We ran r2SCAN on Ca2RhNiZn in Imm2 (at 3 GPa) and found that its longest distance from Ca to its first shell of neighbours is 3.473 Å and its change in volume is -3.739 %.